DFT results

| compound | space group | method | remark | result |
|---|---|---|---|---|
| monoclinic FeV$_{2}$O$_{6}$ | C2/m, no. 12 | r²SCAN+U | - | elastic stiffness C11 125 GPa; elastic stiffness C12 75.6 GPa; elastic stiffness C13 28.7 GPa; elastic stiffness C22 227 GPa; elastic stiffness C23 65.1 GPa; elastic stiffness C33 89.0 GPa |
| monoclinic Ba$_{8}$Sr$_{2}$Ca | C2/m, no. 12 | r²SCAN | - | elastic stiffness C11 22.2 GPa; elastic stiffness C12 1.7 GPa; elastic stiffness C13 4.0 GPa; elastic stiffness C22 21.3 GPa; elastic stiffness C23 6.3 GPa; elastic stiffness C33 17.2 GPa |
| monoclinic CuPd$_{2}$Te$_{4}$ | C2/m, no. 12 | r²SCAN | - | elastic stiffness C11 82.5 GPa; elastic stiffness C12 62.5 GPa; elastic stiffness C13 52.1 GPa; elastic stiffness C22 121 GPa; elastic stiffness C23 52.9 GPa; elastic stiffness C33 120 GPa |
| orthorhombic SrAg$_{2}$GeSe$_{4}$ | I222, no. 23 | r²SCAN+rVV10 | - | elastic stiffness C44 16.4 GPa; elastic stiffness C55 17.3 GPa; elastic stiffness C66 18.8 GPa |
| monoclinic ZnMoF$_{5}$ | C2/c, no. 15 | r²SCAN+U | elastically unstable | elastic stiffness C44 -32.0 GPa; elastic stiffness C55 34.2 GPa; elastic stiffness C66 -2.6 GPa; elastic stiffness C15 34.1 GPa; elastic stiffness C25 -2.8 GPa; elastic stiffness C35 1.6 GPa |
| rhombohedral La$_{8}$Bi$_{3}$AsTe$_{4}$ | R$\bar{3}$m, no. 166 | r²SCAN+rVV10 | - | elastic stiffness C11 99.4 GPa; elastic stiffness C12 30.9 GPa; elastic stiffness C13 45.8 GPa; elastic stiffness C33 81.1 GPa; elastic stiffness C44 49.6 GPa; elastic stiffness C14 -22.1 GPa |
| triclinic Gd$_{4}$Zr$_{3}$O$_{12}$ | P1, no. 1 | r²SCAN | - | elastic stiffness C24 -1.9 GPa; elastic stiffness C25 -5.1 GPa; elastic stiffness C26 9.2 GPa; elastic stiffness C34 23.3 GPa; elastic stiffness C35 1.4 GPa; elastic stiffness C36 -7.7 GPa |
| Ti2Fe2RhPtAl2 | P-4m2 | r²SCAN | - | elastic stiffness C11 306 GPa; elastic stiffness C12 78.0 GPa; elastic stiffness C13 144 GPa; elastic stiffness C33 237 GPa; elastic stiffness C44 115 GPa; elastic stiffness C66 57.5 GPa |
| rhombohedral KErS$_{2}$ | R$\bar{3}$m, no. 166 | r²SCAN+rVV10 | - | elastic stiffness C11 107 GPa; elastic stiffness C12 27.5 GPa; elastic stiffness C13 28.4 GPa; elastic stiffness C33 84.8 GPa; elastic stiffness C44 33.3 GPa; elastic stiffness C14 11.8 GPa |
| monoclinic Nb$_{2}$NiP | P2$_{1}$/m, no. 11 | r²SCAN | - | elastic stiffness C44 152 GPa; elastic stiffness C55 116 GPa; elastic stiffness C66 123 GPa; elastic stiffness C15 -5.1 GPa; elastic stiffness C25 -6.7 GPa; elastic stiffness C35 28.1 GPa |
| trigonal Cr$_{2}$S$_{3}$ | P$\bar{3}$1c, no. 163 | r²SCAN | - | elastic stiffness C11 151 GPa; elastic stiffness C12 39.2 GPa; elastic stiffness C13 41.7 GPa; elastic stiffness C33 123 GPa; elastic stiffness C44 60.6 GPa; elastic stiffness C15 5.4 GPa |
| orthorhombic Sc$_{5}$Ir$_{6}$Al | Immm, no. 71 | r²SCAN | - | elastic stiffness C11 317 GPa; elastic stiffness C12 134 GPa; elastic stiffness C13 121 GPa; elastic stiffness C22 302 GPa; elastic stiffness C23 132 GPa; elastic stiffness C33 320 GPa |